Calculated properties

crystal, space group, system, functional, result
CN2OSr2, R-3m, conduction-band electrons, HSE06 with spin–orbit coupling, Seebeck coefficient at 600 K and a carrier concentration of 1e+18 cm⁻³ -681 μV/K; Seebeck coefficient at 600 K and a carrier concentration of 1e+19 cm⁻³ -483 μV/K; Seebeck coefficient at 600 K and a carrier concentration of 1e+20 cm⁻³ -288 μV/K; Seebeck coefficient at 600 K and a carrier concentration of 1e+21 cm⁻³ -118 μV/K
As2HgNa2Rb2, R-3m, -, r²SCAN+rVV10 shifted to the HSE06 gap, theoretical absorption edge offset above Eg 0.59 eV; optical absorption edge at 10 μm⁻¹ (direct transitions only) 2.54 eV; ideal solar conversion efficiency of a 0.5 micron thick PV cell without phonon-assisted absorption 19.5 %
AgIr8, I4/mmm, -, optPBE-vdW, ΔEf 0.4 eV atom⁻¹
RbFeMo2O8, P-3, -, r²SCAN+U, "theoretical smallest direct band-gap energy Eg,dir 2.99 eV"
K3BiS3, P213, -, r²SCAN shifted to the HSE06 gap with spin–orbit coupling, n(0) 2.13; ε∞ 4.52; optical constant n at 589 nm 2.28; reciprocal dispersive power 7.9; optical absorption edge at 1 μm⁻¹ (direct transitions only) 3.04 eV; theoretical absorption edge offset above Eg 0.01 eV
Na2TlNpS4, P2/m, -, r2SCAN, average Na Bader charge 0.87 e; average Tl Bader charge 0.64 e; average Np Bader charge 2.02 e; average S Bader charge -1.10 e
CaLaO6Ti2, P2, -, r²SCAN+U, energy above the ground-state hull 12 meV per atom; density 5.17 g cm⁻³
MoO12Se3Y2, P-1, vanadium dopant on a molybdenum site, r²SCAN with HSE06 band edges, number of unpaired electrons per defect of charge +2 1; number of unpaired electrons per defect of charge 0 1; number of unpaired electrons per defect of charge -1 0.00
MoS4W, Cmm2, sulfur antisite on the molybdenum site, r²SCAN+rVV10 with HSE06 band edges, number of unpaired electrons per defect of charge 0 0.00; number of unpaired electrons per defect of charge -1 1; number of unpaired electrons per defect of charge -2 0.00
Sr2NiMoO6, P21/c, -, r²SCAN+U, energy above the ground-state hull 0.0 meV per atom; density 5.80 g cm⁻³
Ca8FeNb10O39TiTl4, P1, -, r²SCAN+U, modulus of elasticity in shear 36 GPa; elastic modulus 92 GPa
trivanadium tetrasulfide, P63/m, "neutral vanadium vacancy, V-rich conditions", r2SCAN, E_f 3.0 eV
N2Nb3, R-3c, -, r2SCAN, unscreened Drude ħω_p 3.88 eV; lowest unscreened intraband plasma energy over electric-field directions 3.75 eV; lowest volume plasmon energy Ep 19.04 eV; solar absorptance of an opaque sample 44 %; visible light transmission (VLT) through a 10 nm film 21 %; hyperbolic spectral bandwidth Δ(ħω) 0.00 eV
N6NpZr3, R-3, -, r²SCAN shifted to the HSE06 gap, n(0) 2.92; ε∞ 8.52; optical constant n at 589 nm 3.18; long-wavelength refractive-index anisotropy 0.020; birefringence Δn at 589 nm 0.035; optical absorption edge at 1 μm⁻¹ (direct transitions only) 2.66 eV
TlRu(PO4)2, R-3, -, r²SCAN shifted to the HSE06 gap, ordinary refractive index at 589 nm 2.70; refractive index n in the crystallographic c direction at λ = 589 nm 2.42
NiTi4N3, P63/mmc, -, r2SCAN, density 5.69 g cm⁻³; cohesive energy (E_coh) 6.23 eV atom⁻¹; density of states at the Fermi level 0.633 per eV per atom